AlB2-type HfB2 (P6/mmm)
functional: r2SCAN+rVV10
unit-cell volume: 29.49 Å³
number of formula units Z: 1

Zr2CrN (R-3m, rhombohedral)
functional: DFT-LDA
remark: doubtful: it relaxed to a cell whose proportions differ from the given one's by over 8%
unit-cell volume (hexagonal axes): 171.6 Å³
number of atoms in the cell: 12
volume per atom: 14.30 Å³

Hf3N4 (hafnium(IV) nitride) (R-3m, rhombohedral)
functional: r²SCAN
unit-cell volume (hexagonal axes, Z = 3): 283.5 Å³

Zr2AgCu (P4/mmm)
functional: GGA-PBEsol
unit-cell volume (Z = 1): 70.89 Å³

HfGeO4 (hafnium germanate) (Pmn21, orthorhombic)
functional: r²SCAN
unit-cell volume: 127.1 Å³
number of formula units Z: 2
volume per atom: 10.59 Å³

HgCrF6 (R-3, rhombohedral)
functional: r2SCAN+rVV10
unit-cell volume (hexagonal axes, 24 atoms): 310.6 Å³

Mg5S4Se (I4/mmm)
functional: GGA-PBE
unit-cell volume (20 atoms): 377.7 Å³
volume per atom: 18.88 Å³

Pb2ZrSnO6 (Amm2, orthorhombic)
functional: GGA-PBEsol
unit-cell volume (20 atoms): 282.5 Å³
volume per atom: 14.12 Å³

ZrSi2N4 (I-42d, tetragonal)
functional: RPBE
unit-cell volume: 305.8 Å³
number of atoms in the cell: 28

Cr5Pt (Cmmm, orthorhombic)
functional: PET-OMat-S (machine-learned potential)
unit-cell volume (Z = 2): 154.8 Å³

MgTiN2 (I-42d)
functional: r²SCAN
unit-cell volume: 199.6 Å³
number of formula units Z: 4

MnFe3NiAl3 (R-3m, rhombohedral)
functional: r²SCAN
unit-cell volume (hexagonal axes, Z = 3): 291.8 Å³

Cd2MgS3 (P3m1, trigonal)
functional: PET-OMat-S (machine-learned potential)
unit-cell volume (6 atoms): 150.7 Å³

ordered SnSe0.5Te0.5 (P4/mmm, tetragonal)
functional: PET-MAD-S 1.6 (machine-learned potential)
unit-cell volume: 120.3 Å³
number of atoms in the cell: 4

LiCuIn4AsPS4 (Pmn21, orthorhombic)
functional: GGA-PBEsol
unit-cell volume: 555.8 Å³
number of formula units Z: 2

Pt2ZrTeSe5 (Cm, monoclinic)
functional: optPBE-vdW
unit-cell volume: 460.6 Å³
number of formula units Z: 2

TaHfRu6 (P4/mmm, tetragonal)
functional: BEEF-vdW
unit-cell volume (8 atoms): 121.7 Å³
volume per atom: 15.21 Å³

ameghinite (NaB3O3(OH)4)
functional: r²SCAN
unit-cell volume: 1096 Å³
number of atoms in the cell: 120

ordered MgSnP1.5As0.5 (C2, monoclinic)
functional: r²SCAN
unit-cell volume: 410.3 Å³
number of atoms in the cell: 16
volume per atom: 25.64 Å³

BaY4Si5O17 (P21/m, monoclinic)
functional: r²SCAN
unit-cell volume: 723.1 Å³
number of formula units Z: 2

MgPt5Al4 (P4/mmm)
functional: SevenNet-0 (machine-learned potential)
unit-cell volume: 151.0 Å³
number of formula units Z: 1

BaAs (P-6m2, hexagonal)
functional: GGA-PBEsol
unit-cell volume: 139.3 Å³
number of atoms in the cell: 4

Nb3Mo3IrAl (R3)
functional: DFT-LDA
unit-cell volume (hexagonal axes, Z = 3): 377.6 Å³

Cu3Ga3S4O2 (P-1, triclinic)
functional: GGA-PBEsol
unit-cell volume (12 atoms): 189.8 Å³